When Pr2NiMnO6 [P21/c, monoclinic] is calculated with DFT-r2SCAN, the unit cell volume (20 atoms) is 229.2 Å³. We ran DFT-PBEsol on rhombohedral potassium metaniobate and found that its unit cell volume (hexagonal axes) is 192.3 Å³, its number of atoms in the cell is 15 and its volume per atom is 12.82 Å³. We ran DFT-PBE on Ru2PtNi [P2/m] and found that its unit cell volume (4 atoms) is 54.52 Å³ and its volume per atom is 13.63 Å³. We ran DFT-PBE on BaCuAlH6 [F-43m, cubic] and found that its unit cell volume is 431.0 Å³, its number of formula units Z is 4 and its volume per atom is 11.97 Å³. We ran r2SCAN+rVV10 on SnWSSe3 [Pm, monoclinic] and found that its unit cell volume is 142.7 Å³ and its number of formula units Z is 1. We ran DFT-PBEsol on NaRhSe2 [R-3m, rhombohedral] and found that its unit cell volume (hexagonal axes, Z = 3) is 241.0 Å³. We ran DFT-PBE on Pt2CoPdSi8 [R-3m, rhombohedral] and found that its unit cell volume (hexagonal axes, Z = 3) is 553.9 Å³. When aluminium monoselenide [C2/m, monoclinic] is calculated with r2SCAN+D3(BJ), the unit cell volume (Z = 4) is 210.0 Å³. When La3Pb [Pm-3m, cubic] is calculated with DFT-r2SCAN, the unit cell volume is 131.6 Å³, the number of atoms in the cell is 4 and the volume per atom is 32.89 Å³. We ran DFT (LDA) on Cd2Hg2S3Te [P3m1, trigonal] and found that its unit cell volume is 210.2 Å³ and its number of formula units Z is 1. When manganese(I) fluoride [R-3m, rhombohedral] is calculated with DFT-HSE06, the unit cell volume (hexagonal axes, 12 atoms) is 184.2 Å³. When BaCeCl6 [C2/m, monoclinic] is calculated with r2SCAN+rVV10, the unit cell volume (Z = 2) is 485.6 Å³. When AuRhSe2 [R-3m, rhombohedral] is calculated with PET-OMAD-S (machine-learned potential), the unit cell volume (hexagonal axes, 12 atoms) is 256.2 Å³. We ran GFN1-xTB (tight binding) on Ge9Si [I-4] and found that its unit cell volume is 482.2 Å³ and its number of formula units Z is 2. We ran PET-OMat-S (machine-learned potential) on SnPb3Se2Te2 [Fmm2, orthorhombic] and found that its unit cell volume (Z = 4) is 1057 Å³ and its volume per atom is 33.04 Å³. We ran DFT-r2SCAN on RbNdS2 [R-3m, rhombohedral] and found that its unit cell volume (hexagonal axes, 12 atoms) is 354.6 Å³. When scandium disilicide [Cmcm, orthorhombic] is calculated with MACE-MPA-0 (machine-learned potential), the unit cell volume is 198.5 Å³ and the number of atoms in the cell is 12. We ran DFT-r2SCAN on Sr2Pd2In3 [C2/m, monoclinic] and found that its unit cell volume (14 atoms) is 353.4 Å³. We ran DFT-PBEsol on ScAgGa [Imm2, orthorhombic] and found that its unit cell volume is 216.0 Å³ and its number of atoms in the cell is 12. We ran r2SCAN+rVV10 on YCu2 [Imma, orthorhombic] and found that its unit cell volume is 208.6 Å³ and its number of formula units Z is 4. When TlCu4Se3 [P4/mmm, tetragonal] is calculated with DFT-r2SCAN, the unit cell volume (Z = 1) is 155.3 Å³. We ran DFT-PBE on β-iron monoboride and found that its unit cell volume is 63.69 Å³, its number of formula units Z is 4 and its volume per atom is 7.961 Å³. We ran DFT-r2SCAN on AuGe2O3(BO3) [P31m, trigonal] and found that its unit cell volume (Z = 1) is 121.2 Å³. We ran DFT-r2SCAN on Ag2AlO(BO3) [P-3, trigonal] and found that its unit cell volume is 537.6 Å³ and its number of atoms in the cell is 48.